Simulation summary

CuAg3In2 in P2/m | LDA | volume of the conventional unit cell (6 atoms) 100.8 Å³
NbW3 in Cmmm | PET-MAD-S 1.6 (machine-learned potential) | volume of the conventional unit cell 131.6 Å³ | number of atoms in the cell 8 | volume per atom 16.45 Å³
Sc3Ir2Cu in P4/mmm | r²SCAN | volume of the conventional unit cell (6 atoms) 100.4 Å³ | volume per atom 16.73 Å³
rutile RuO2 | GGA-PBE | volume of the conventional unit cell (6 atoms) 64.42 Å³
La4SiAsSe2 in P2/m | r2SCAN+rVV10 | volume of the conventional unit cell (Z = 1) 233.7 Å³
BiBa2NbO6 in P4/mmm | r²SCAN | volume of the conventional unit cell (10 atoms) 158.0 Å³
defect chalcopyrite MnGa2Se4 | GGA-PBE | volume of the conventional unit cell 360.4 Å³ | number of formula units Z 2
InGaSb2 in P3m1 | GGA-PBE | volume of the conventional unit cell 133.0 Å³ | number of formula units Z 1
Pb2SnTiO6 in P4/mmm | GGA-PBEsol | volume of the conventional unit cell 127.9 Å³ | number of formula units Z 1 | volume per atom 12.79 Å³
AlB2-type TaB2 in P6/mmm | GGA-PBEsol | volume of the conventional unit cell 27.09 Å³ | number of atoms in the cell 3
Ti2VMo2 in R-3m | GGA-PBEsol | volume of the conventional unit cell (hexagonal axes) 224.6 Å³ | number of formula units Z 3
YSc2AlN4 in Pmm2 | GGA-PBEsol | volume of the conventional unit cell 91.33 Å³ | number of atoms in the cell 8 | volume per atom 11.42 Å³
CoPSe in Pmn2_1 | LDA | volume of the conventional unit cell 85.62 Å³ | number of formula units Z 2
Si3Ge5 in Cm | r²SCAN | volume of the conventional unit cell 346.8 Å³ | number of atoms in the cell 16 | volume per atom 21.67 Å³
Cs4KPu3Cl12 in Im-3m | r2SCAN+U | volume of the conventional unit cell (40 atoms) 1456 Å³ | volume per atom 36.39 Å³
AuAgGa6 in R-3m | GGA-PBE | volume of the conventional unit cell (hexagonal axes, 24 atoms) 468.1 Å³
BaPbTi2O6 in I4mm | PBE+U | volume of the conventional unit cell (Z = 2) 278.8 Å³
NbRuP in F-43m | HSE06 | volume of the conventional unit cell (Z = 4) 193.6 Å³
CsNaPO3F in P2_1/m | r²SCAN | volume of the conventional unit cell (Z = 2) 241.6 Å³
Hf3Nb2Ge3 in P6_3/mcm | r²SCAN | volume of the conventional unit cell 289.8 Å³ | number of atoms in the cell 16
Hg3In2S6 in P3m1 | rev-vdW-DF2 | volume of the conventional unit cell 279.1 Å³ | number of atoms in the cell 11
Sc2GeSe in C2/m | GGA-PBEsol | volume of the conventional unit cell 160.4 Å³ | number of atoms in the cell 8
WMoTe4 in Pmn2_1 | PBE+D3(BJ) | volume of the conventional unit cell 291.2 Å³ | number of formula units Z 2
CuGaSe2 in P4_2/m | HSE06 | volume of the conventional unit cell (8 atoms) 239.0 Å³
K2Au3 in Immm | GGA-PBEsol | volume of the conventional unit cell (Z = 2) 264.3 Å³
B1 YSe | HSE06 | volume of the conventional unit cell (8 atoms) 188.3 Å³ | volume per atom 23.53 Å³
BaSrHf2O6 in R3m | MACE-MPA-0+D3(BJ) (machine-learned potential) (remark: doubtful) | volume of the conventional unit cell (hexagonal axes) 429.3 Å³ | number of formula units Z 3
Al2S3 in R-3c | r²SCAN | volume of the conventional unit cell (hexagonal axes, Z = 6) 517.3 Å³
MgSnO3 in Pnma | MACE-MPA-0 (machine-learned potential) | volume of the conventional unit cell 227.2 Å³ | number of formula units Z 4
cubic ZrN | PET-MAD-S 1.6 (machine-learned potential) | volume of the conventional unit cell (8 atoms) 97.33 Å³
triclinic RuP4 | GGA-PBE | volume of the conventional unit cell (Z = 3) 236.3 Å³ | volume per atom 15.75 Å³
SiSe in Cmc21 | r2SCAN+rVV10 | volume of the conventional unit cell 195.2 Å³ | number of formula units Z 4